DFT results

## V2AtCl5 (space group Pm)
r²SCAN+U+rVV10 results
field gradient Vzz (V): 7.48 ×10²¹ V/m²
field gradient's asymmetry (V): 0.76
quadrupole coupling size (V): 9.41 MHz
highest NQR line (V): 1.89 MHz
field gradient Vzz (At): -62.1 ×10²¹ V/m²
field gradient's asymmetry (At): 0.98

## Cd3Sc2Ge3O12 garnet
DFT (r2SCAN) results
field gradient Vzz (Cd): -6.20 ×10²¹ V/m²
field gradient's asymmetry (Cd): 0.09
field gradient Vzz (Sc): 0.59 ×10²¹ V/m²
field gradient's asymmetry (Sc): 0.00
quadrupole coupling size (Sc): 3.14 MHz
highest NQR line (Sc): 0.673 MHz

## Sr2MgRh4Ge3 (space group P-4m2)
DFT (r2SCAN) results
field gradient Vzz (Sr): 1.71 ×10²¹ V/m²
field gradient's asymmetry (Sr): 0.69
quadrupole coupling size (Sr): 12.6 MHz
highest NQR line (Sr): 2.02 MHz
field gradient Vzz (Mg): 0.47 ×10²¹ V/m²
field gradient's asymmetry (Mg): 0.00

## La2Rh2Ir3B4 (space group Fmmm)
DFT (r2SCAN) results
field gradient Vzz (B): 0.84 ×10²¹ V/m²
field gradient's asymmetry (B): 0.67
quadrupole coupling size (B): 0.822 MHz
highest NQR line (B): 0.441 MHz

## Ta4FeAl (space group P4/mcc)
DFT (r2SCAN) results
field gradient Vzz (Al): 0.72 ×10²¹ V/m²
field gradient's asymmetry (Al): 0.00
quadrupole coupling size (Al): 2.54 MHz
highest NQR line (Al): 0.761 MHz

## Ba2MgFe2B2P4O18 (space group P-1)
r²SCAN+U results
field gradient Vzz (Ba): -6.96 ×10²¹ V/m²
field gradient's asymmetry (Ba): 0.86
quadrupole coupling size (Ba): 39.7 MHz
highest NQR line (Ba): 22.2 MHz
field gradient Vzz (Mg): 5.74 ×10²¹ V/m²
field gradient's asymmetry (Mg): 0.60

## SrSiH (space group R-3m)
DFT (r2SCAN) results
field gradient Vzz (Sr): 0.96 ×10²¹ V/m²
field gradient's asymmetry (Sr): 0.00
quadrupole coupling size (Sr): 7.09 MHz
highest NQR line (Sr): 1.18 MHz
field gradient Vzz (Si): -2.98 ×10²¹ V/m²
field gradient's asymmetry (Si): 0.00

## SrAlIO6 (space group P-31c)
DFT (r2SCAN) results
field gradient Vzz (Sr): -6.32 ×10²¹ V/m²
field gradient's asymmetry (Sr): 0.00
quadrupole coupling size (Sr): 46.6 MHz
highest NQR line (Sr): 7.77 MHz
field gradient Vzz (Al): 0.45 ×10²¹ V/m²
field gradient's asymmetry (Al): 0.00

## LiCaMnF6 (space group C2/c)
r²SCAN+U results
field gradient Vzz (Li): -0.082 ×10²¹ V/m²
field gradient's asymmetry (Li): 0.31
quadrupole coupling size (Li): 0.079 MHz
highest NQR line (Li): 0.040 MHz
field gradient Vzz (Ca): 2.24 ×10²¹ V/m²
field gradient's asymmetry (Ca): 0.48

## Na3TlAt4 (space group Cmmm)
r²SCAN+rVV10 results
field gradient Vzz (Tl): 1.15 ×10²¹ V/m²
field gradient's asymmetry (Tl): 0.78

## TiICl2 (space group P-1)
r²SCAN+U+rVV10 results
field gradient Vzz (Ti): 5.44 ×10²¹ V/m²
field gradient's asymmetry (Ti): 0.05
quadrupole coupling size (Ti): 32.5 MHz
highest NQR line (Ti): 6.96 MHz
field gradient Vzz (I): -21.7 ×10²¹ V/m²
field gradient's asymmetry (I): 0.47

## lutetium calcium oxyborate (Ca4LuO(BO3)3) (space group Cm)
DFT (r2SCAN) results
field gradient Vzz (Lu): -20.1 ×10²¹ V/m²
field gradient's asymmetry (Lu): 0.24
quadrupole coupling size (Lu): 1699 MHz
highest NQR line (Lu): 362 MHz